Compound & Theory & Result \\
\hline
InGaSb2(001) [zincblende (100)] covered by BaPd(010) & r2SCAN+rVV10 & minimum atom–atom distance between film and substrate 2.45 Å; interface dipole barrier -2.22 eV \\
Nd2S3(100) covered by ScRh3(100) & r2SCAN+rVV10 & minimum atom–atom distance between film and substrate 2.24 Å; interface dipole barrier 0.245 eV \\
MgAs4(100) covered by MoP2(021) & r2SCAN+rVV10 & minimum atom–atom distance between film and substrate 2.27 Å; interface dipole barrier 0.369 eV \\
hexagonal GaN(10-10) covered by Mg(10-10) & r2SCAN+rVV10 & minimum atom–atom distance between film and substrate 2.01 Å; interface dipole barrier -1.22 eV \\
cubic C(110) covered by Ra(110) & r2SCAN+rVV10 & minimum atom–atom distance between film and substrate 2.65 Å \\
P6/mmm NbAu2(11-20) on Fd-3m C(100) & r2SCAN+rVV10 & minimum atom–atom distance between film and substrate 2.05 Å; interface dipole barrier 0.161 eV \\
Pb2ZrTiO6(100) [perovskite (110)] covered by Ca3PN(110) & r2SCAN+rVV10 & minimum atom–atom distance between film and substrate 2.23 Å \\
rhombohedral Al2O3(0001) covered by LaPt2(111) & r2SCAN+rVV10 & minimum atom–atom distance between film and substrate 2.46 Å; interface dipole barrier 0.952 eV \\
triclinic HfZrO4(110) [baddeleyite (110)] covered by Ti3Al(10-10) & r2SCAN+rVV10 & minimum atom–atom distance between film and substrate 2.04 Å; interface dipole barrier 0.76 eV \\
tetragonal ZrO2(001) covered by V3Sb(100) & r2SCAN+rVV10 & minimum atom–atom distance between film and substrate 1.91 Å; interface dipole barrier -0.86 eV \\
In2O3(100) covered by TiSi(210), lattice match 2 & r2SCAN+rVV10 & minimum atom–atom distance between film and substrate 1.76 Å \\
ScPtSb(110) covered by ZrSi2(001) & r2SCAN+rVV10 & minimum atom–atom distance between film and substrate 2.38 Å; interface dipole barrier 0.49 eV \\